{"compound": "AlHBr", "space_group": "Immm", "method": "DFT-PBEsol", "unit cell volume [Å³]": 256.3, "number of formula units Z": 4}
{"compound": "Sc₃CrC₂N₂", "space_group": "P6₃/mmc", "method": "DFT (r2SCAN)", "unit cell volume (Z = 2) [Å³]": 174.6, "volume per atom [Å³]": 10.91}
{"compound": "LaPtSbO6", "space_group": "P312", "method": "DFT (r2SCAN)", "unit cell volume [Å³]": 125.6, "number of atoms in the cell": 9}
{"compound": "BaCaMg₄As₄", "space_group": "P2/m", "method": "DFT-PBEsol", "unit cell volume [Å³]": 247.9, "number of formula units Z": 1}